{"formula": "Hg3In2Se5S", "sg": "R3", "xc": "r2SCAN+rVV10", "electric field gradient Vzz at S [×10²¹ V/m²]": 4.96, "S quadrupolar asymmetry parameter ηQ": 0.00, "S quadrupolar coupling magnitude [MHz]": 8.33, "highest-frequency S NQR line [MHz]": 4.16}
{"formula": "C13H17BrCl2N2OPtS", "sg": "P-1", "xc": "r2SCAN+rVV10", "electric field gradient Vzz at O [×10²¹ V/m²]": 15.2, "O quadrupolar asymmetry parameter ηQ": 0.09, "O quadrupolar coupling magnitude [MHz]": 9.41, "highest-frequency O NQR line [MHz]": 2.82, "electric field gradient Vzz at S [×10²¹ V/m²]": -8.17, "S quadrupolar asymmetry parameter ηQ": 0.60}
{"formula": "BaBiF7", "sg": "P21/c", "xc": "r2SCAN", "electric field gradient Vzz at Ba [×10²¹ V/m²]": 5.73, "Ba quadrupolar asymmetry parameter ηQ": 0.45, "Ba quadrupolar coupling magnitude [MHz]": 32.7, "highest-frequency Ba NQR line [MHz]": 16.9, "electric field gradient Vzz at Bi [×10²¹ V/m²]": 7.99, "Bi quadrupolar asymmetry parameter ηQ": 0.73}
{"formula": "ZnCoCm2O6", "sg": "R-3", "xc": "r2SCAN+U", "electric field gradient Vzz at Zn [×10²¹ V/m²]": 1.47, "Zn quadrupolar asymmetry parameter ηQ": 0.00, "Zn quadrupolar coupling magnitude [MHz]": 4.34, "highest-frequency Zn NQR line [MHz]": 1.30, "electric field gradient Vzz at Co [×10²¹ V/m²]": 13.9, "Co quadrupolar asymmetry parameter ηQ": 0.00}
{"formula": "Nb2Te", "sg": "P4/nmm", "xc": "r2SCAN+rVV10", "electric field gradient Vzz at Te [×10²¹ V/m²]": 0.92, "Te quadrupolar asymmetry parameter ηQ": 0.00}
{"formula": "KNa2Ni2O4", "sg": "P21/c", "xc": "r2SCAN+U", "electric field gradient Vzz at K [×10²¹ V/m²]": -2.61, "K quadrupolar asymmetry parameter ηQ": 0.48, "K quadrupolar coupling magnitude [MHz]": 3.81, "highest-frequency K NQR line [MHz]": 1.98}
{"formula": "RuZn2Si", "sg": "P63/mmc", "xc": "r2SCAN", "electric field gradient Vzz at Ru [×10²¹ V/m²]": -13.5, "Ru quadrupolar asymmetry parameter ηQ": 0.00, "Ru quadrupolar coupling magnitude [MHz]": 151, "highest-frequency Ru NQR line [MHz]": 45.2, "electric field gradient Vzz at Zn [×10²¹ V/m²]": -3.05, "Zn quadrupolar asymmetry parameter ηQ": 0.00}
{"formula": "Ca3PdAu8", "sg": "R3m", "xc": "r2SCAN", "electric field gradient Vzz at Pd [×10²¹ V/m²]": -1.12, "Pd quadrupolar asymmetry parameter ηQ": 0.00, "Pd quadrupolar coupling magnitude [MHz]": 17.8, "highest-frequency Pd NQR line [MHz]": 5.35}
{"formula": "Y4Sb2PSe", "sg": "P2/m", "xc": "r2SCAN+rVV10", "electric field gradient Vzz at P [×10²¹ V/m²]": -0.78, "P quadrupolar asymmetry parameter ηQ": 0.41, "electric field gradient Vzz at Se [×10²¹ V/m²]": -2.96, "Se quadrupolar asymmetry parameter ηQ": 0.32}
{"formula": "CaRu2Zn2B", "sg": "P4/mmm", "xc": "r2SCAN", "electric field gradient Vzz at Ca [×10²¹ V/m²]": -3.25, "Ca quadrupolar asymmetry parameter ηQ": 0.00, "Ca quadrupolar coupling magnitude [MHz]": 3.21, "highest-frequency Ca NQR line [MHz]": 0.688, "electric field gradient Vzz at Ru [×10²¹ V/m²]": 13.4, "Ru quadrupolar asymmetry parameter ηQ": 0.56}
{"formula": "ScHf2Fe4Ge4", "sg": "Immm", "xc": "r2SCAN", "electric field gradient Vzz at Sc [×10²¹ V/m²]": -1.35, "Sc quadrupolar asymmetry parameter ηQ": 0.70, "Sc quadrupolar coupling magnitude [MHz]": 7.20, "highest-frequency Sc NQR line [MHz]": 1.46, "electric field gradient Vzz at Hf [×10²¹ V/m²]": -10.9, "Hf quadrupolar asymmetry parameter ηQ": 0.21}
{"formula": "Fe3Pd6Cu2", "sg": "C2/m", "xc": "r2SCAN", "electric field gradient Vzz at Cu [×10²¹ V/m²]": 1.53, "Cu quadrupolar asymmetry parameter ηQ": 0.14, "Cu quadrupolar coupling magnitude [MHz]": 8.15, "highest-frequency Cu NQR line [MHz]": 4.09}